According to HSE06, wurtzite-stannite Cu2CdGeS4 [Pmn2_1] has a magnetic moment of 0.00 μB per formula unit.